At the DFT (r2SCAN) level, YCo₂Ge₂ [I4/mmm, #139] shows a magnetic moment of 0.00 Bohr magnetons per atom.
At the DFT (r2SCAN) level, Fe₂Pt [Fd3̄m, #227] (spins parallel) shows a magnetic moment of 2.01 Bohr magnetons per atom.